With r2SCAN+rVV10, we obtain for Cd(SeH)Br (C2/m, no. 12) a ⟨V_Bader⟩(Cd) of 21.4 Å^3, a ⟨V_Bader⟩(H) of 7.7 Å^3, a ⟨V_Bader⟩(Se) of 33.8 Å^3 and a ⟨V_Bader⟩(Br) of 38.8 Å^3.